In1 S1 (R-3m) by optB88-vdW => unit cell volume (hexagonal axes) 325.5 Å³, number of formula units Z 6
BeCu2GeO4 (I-4) by PBEsol => unit cell volume 162.0 Å³, number of formula units Z 2
Bi1 Na1 S2 (Fd-3m) by r2SCAN => cell volume (64 atoms) 1528 Å³
Ca4 Cd1 Te5 (I4/mmm) by r2SCAN => unit-cell volume 633.5 Å³, number of atoms in the cell 20
Ge3 Mg4 Sr1 (P4/mmm) by LDA => unit-cell volume (Z = 1) 174.6 Å³
LaIr3Ni2 (P6/mmm) by MACE-MPA-0 (machine-learned potential) => unit-cell volume 100.1 Å³, number of atoms in the cell 6, volume per atom 16.68 Å³
Cr7 Nb1 (C2/m) by r2SCAN => cell volume 194.6 Å³, number of atoms in the cell 16
Cu2 Pt1 (P2<sub>1</sub>/m) by PBEsol => conventional cell volume (6 atoms) 76.55 Å³
Sc4InN5 (I4/m) by HISS+SOC => conventional cell volume 228.8 Å³, number of formula units Z 2, volume per atom 11.44 Å³
C6 Nb5 Ta1 (Amm2) by PET-OMat-S (machine-learned potential) => unit-cell volume (Z = 2) 281.5 Å³
Ga12 La4 Ni1 (Im-3m) by PBE => cell volume V (Z = 2) 707.5 Å³
PtCd2Zn (P4/mmm) by SevenNet-l3i5 (machine-learned potential) => unit cell volume (4 atoms) 73.13 Å³
Pt2 S1 Se5 Ta1 (P3m1) by rVV10 => unit-cell volume 199.7 Å³, number of atoms in the cell 9, volume per atom 22.19 Å³
PtTe (R-3m) by MACE-MPA-0 (machine-learned potential) => cell volume V (hexagonal axes, 12 atoms) 289.1 Å³
P1 Ta1 (P-6m2) by SCAN => unit cell volume (Z = 1) 31.16 Å³
Cs1 Na1 P2 Pd1 (Cmcm) by r2SCAN+rVV10 => cell volume V (Z = 4) 496.8 Å³, volume per atom 24.84 Å³
CaAl2S4 (I-4) by PBEsol => cell volume 308.1 Å³, number of formula units Z 2
cubic BaF<sub>2</sub> by r2SCAN => conventional cell volume 237.7 Å³, number of atoms in the cell 12
Au1 Bi4 Co1 (C2/m) by vdW-DF2 => unit cell volume (12 atoms) 355.8 Å³
F6 Mo1 V1 (Fm-3m) by r2SCAN => unit cell volume 502.4 Å³, number of formula units Z 4
Hf2 N4 Nb1 Ti1 (Cmmm) by SevenNet-0 (machine-learned potential) => volume of the conventional unit cell (Z = 2) 178.1 Å³, volume per atom 11.13 Å³
Cr3Si-type Mo<sub>3</sub>Sn by PBEsol => unit cell volume (8 atoms) 129.6 Å³
LiTa12O12 (P4/mmm) by r2SCAN => unit cell volume 302.0 Å³, number of atoms in the cell 25
V3SiO (Cmcm) by HISS => unit cell volume 220.1 Å³, number of atoms in the cell 20